Simulation summary

Within r2SCAN with HSE06 band edges, Al at the Si position (AlSi) in MgCa2BaSi2O8 [P-3] is found to have an emission width at 300 K (electron capture at charge 0) of 0.79 eV. An O vacancy defect (VO) in ScY3O6 [R-3] (Wyck. 18f, x/a = 0.03, y/b = 0.21, z/c = 0.4) was studied in r2SCAN with HSE06 band edges (remark: further charges may be stable), where its emission width at 300 K (hole capture at charge +1) equals 0.65 eV. Within r2SCAN with HSE06 band edges, a S vacancy defect (VS) in CdMg4S5 [I-4m2] (4f position, fractional coordinates 0, 0.5, 0.05) is found to have an emission width at 300 K (hole capture at charge +1) of 0.60 eV. Bi at the Pb position (BiPb) in TiZrPb2O6 [R3m] (3a site at (0, 0, 0.5)) was studied in HSE06 hybrid DFT, where its emission width at 300 K (hole capture at charge 0) equals 0.69 eV. Within r2SCAN with HSE06 band edges, interstitial Zr in La2Zr2O7 [C2/m] (remark: further charges may be stable) is found to have an emission width at 300 K (hole capture at charge +3) of 0.62 eV. Within r2SCAN with HSE06 band edges, N at the O position (NO) in ZnCa2O3 [Cmc21] (4a site at (0, 0.37, 0.05)) is found to have an emission width at 300 K (hole capture at charge -1) of 0.56 eV. Ga at the Ge position (GaGe) in GeSe2O6 [P21/c] was studied in r2SCAN with HSE06 band edges, where its emission width at 300 K (electron capture at charge 0) equals 0.66 eV. A Br-on-Se antisite defect (BrSe) in Ba2AsSe3Br [Pnma] (crystallographic site 8d, x/a = 0.21, y/b = 0.0, z/c = 0.42) was studied in r2SCAN+rVV10 with HSE06 band edges, where its emission width at 300 K (hole capture at charge -1) equals 0.37 eV. Within r2SCAN with HSE06 band edges, N vacancy in Ca6GaN5 [P63/mcm] (site 4d at 1/3 2/3 0) (remark: further charges may be stable) is found to have an emission width at 300 K (hole capture at charge +1) of 0.34 eV. An O vacancy defect (VO) in matlockite-type BiOCl was studied in r2SCAN+rVV10 with HSE06 band edges (remark: further charges may be stable), where its emission width at 300 K (hole capture at charge 0) equals 0.50 eV. Within r2SCAN+rVV10 with HSE06 band edges, Mg vacancy in Mg2Cd3TeS4 [I-4m2] (remark: further charges may be stable) is found to have an emission width at 300 K (electron capture at charge -1) of 0.41 eV. Interstitial Mo (Mo_i) in Mo2ZrO8 [C2/m] was studied in r2SCAN+rVV10 with HSE06 band edges (remark: further charges may be stable), where its emission width at 300 K (electron capture at charge +5) equals 0.69 eV.